We ran r²SCAN on ZnSnP4O12 in C2/c (remark: has imaginary modes) and found that its maximum imaginary frequency in the phonon spectrum (given as negative) is -100 1/cm, its phonon cut-off frequency ν_max is 1354 1/cm and its maximum longitudinal phonon frequency at the Gamma point is 1348 1/cm.
We ran r²SCAN on Ag3SbO4 in P4122 (remark: has imaginary modes) and found that its maximum imaginary frequency in the phonon spectrum (given as negative) is -23 1/cm.